DFT results

r²SCAN predicts that monoclinic KErW₂O₈ has a root-mean-square displacement of K along one axis at 298 K of 0.118 angstrom, a root-mean-square displacement of Er along one axis at 298 K of 0.071 angstrom, a root-mean-square displacement of W along one axis at 298 K of 0.064 angstrom and a root-mean-square displacement of O along one axis at 298 K of 0.089 angstrom. r²SCAN+U gives huntite-type LaFe₃(BO₃)₄ a root-mean-square displacement of La along one axis at 298 K of 0.089 angstrom, a root-mean-square displacement of Fe along one axis at 298 K of 0.069 angstrom, a root-mean-square displacement of B along one axis at 298 K of 0.073 angstrom and a root-mean-square displacement of O along one axis at 298 K of 0.090 angstrom. r²SCAN gives LaCu₃O₄ (space group Pm-3n, cubic) a root-mean-square displacement of La along one axis at 298 K of 0.068 angstrom, a root-mean-square displacement of Cu along one axis at 298 K of 0.081 angstrom and a root-mean-square displacement of O along one axis at 298 K of 0.089 angstrom. r²SCAN predicts that FeRh₂Se₄ (space group C2/m, monoclinic) has a root-mean-square displacement of Fe along one axis at 298 K of 0.107 angstrom, a root-mean-square displacement of Rh along one axis at 298 K of 0.077 angstrom and a root-mean-square displacement of Se along one axis at 298 K of 0.084 angstrom. r²SCAN predicts that CaPt3P (space group P4/nmm) has a root-mean-square displacement of Ca along one axis at 298 K of 0.104 angstrom, a root-mean-square displacement of Pt along one axis at 298 K of 0.087 angstrom and a root-mean-square displacement of P along one axis at 298 K of 0.073 angstrom. r²SCAN+U predicts that ZnNi₂O₄ (space group I4₁/a, tetragonal) has a root-mean-square displacement of Zn along one axis at 298 K of 0.072 angstrom, a root-mean-square displacement of Ni along one axis at 298 K of 0.058 angstrom and a root-mean-square displacement of O along one axis at 298 K of 0.071 angstrom. r²SCAN predicts that CaCuP₂O₇ (space group P2₁/c, monoclinic) has a root-mean-square displacement of Ca along one axis at 298 K of 0.093 angstrom, a root-mean-square displacement of Cu along one axis at 298 K of 0.081 angstrom, a root-mean-square displacement of P along one axis at 298 K of 0.071 angstrom and a root-mean-square displacement of O along one axis at 298 K of 0.092 angstrom. r²SCAN+rVV10 predicts that AgIn3P2Se2 (space group P-4m2) has a root-mean-square displacement of Ag along one axis at 298 K of 0.218 angstrom, a root-mean-square displacement of In along one axis at 298 K of 0.112 angstrom, a root-mean-square displacement of P along one axis at 298 K of 0.103 angstrom and a root-mean-square displacement of Se along one axis at 298 K of 0.141 angstrom. r²SCAN gives CaAsP (space group C2, monoclinic) a root-mean-square displacement of Ca along one axis at 298 K of 0.106 angstrom, a root-mean-square displacement of As along one axis at 298 K of 0.094 angstrom and a root-mean-square displacement of P along one axis at 298 K of 0.096 angstrom. r²SCAN+rVV10 gives LiAsF₆·3H₂O (space group P6₃mc, hexagonal) a root-mean-square displacement of Li along one axis at 298 K of 0.146 angstrom, a root-mean-square displacement of H along one axis at 298 K of 0.282 angstrom, a root-mean-square displacement of As along one axis at 298 K of 0.139 angstrom, a root-mean-square displacement of O along one axis at 298 K of 0.151 angstrom and a root-mean-square displacement of F along one axis at 298 K of 0.190 angstrom. r²SCAN predicts that SrCa3O4 (space group Pm-3m) has a root-mean-square displacement of Sr along one axis at 298 K of 0.066 angstrom, a root-mean-square displacement of Ca along one axis at 298 K of 0.076 angstrom and a root-mean-square displacement of O along one axis at 298 K of 0.083 angstrom. r²SCAN gives BaPbGeO₄ (space group P2₁2₁2₁, orthorhombic) a root-mean-square displacement of Ba along one axis at 298 K of 0.095 angstrom, a root-mean-square displacement of Pb along one axis at 298 K of 0.108 angstrom, a root-mean-square displacement of Ge along one axis at 298 K of 0.084 angstrom and a root-mean-square displacement of O along one axis at 298 K of 0.118 angstrom.